| crystal | space group | measured | method | ε∞ (r2SCAN) |
|---|---|---|---|---|
| magnesium aluminate | Cmmm, No. 65 | MgAl2O4 (Fd-3m): electronic permittivity 3 (square of refractive index) | r²SCAN | 2.90 |
| HgMg4Se5 | I-4m2, No. 119 | - | r²SCAN | 5.08 |
| AlGa3Sr4Li4N8 | Pm, No. 6 | - | r²SCAN | 5.40 |
| InZnCdSbTe2 | Cc, No. 9 | - | r²SCAN | 9.64 |
| Mg3Li4O5 | R-3m, No. 166 | - | r²SCAN | 2.91 |
| rock-salt calcium telluride | - | - | r²SCAN | 5.88 |
| SiSeS | P21/c, No. 14 | - | r²SCAN | 4.75 |
| ZrO2 | P42/nmc | electronic permittivity 4.9 (tetragonal, orientation average) | r²SCAN | 5.07 |
| BeHgS2 | I-42d, No. 122 | - | r²SCAN | 6.67 |
| apatite-type La3Ba2Si3O12F | - | - | r²SCAN | 3.28 |
| cubic boron arsenide | - | - | r²SCAN | 9.30 |